Calculated properties

When the (0001) face of Al2 C2 Ti1 V3 (space group P3m1) is calculated with BEEF-vdW, on RPBE's structures, the energy of adsorption E$_{ad}$ of hydrogen at the BEEF-vdW level is -1.22 eV, the E$_{ads}$ of OH (BEEF-vdW) is -2.86 eV and the BEEF-vdW adsorption energy difference E$_{ads}$(H) − E$_{ads}$(OH) is 1.63 eV.

When the (001) surface of Ti4WC5 (space group I4/m) (slab: large) is calculated with BEEF-vdW, on RPBE's structures, the energy of adsorption E$_{ad}$ of hydrogen at the BEEF-vdW level is -0.09 eV.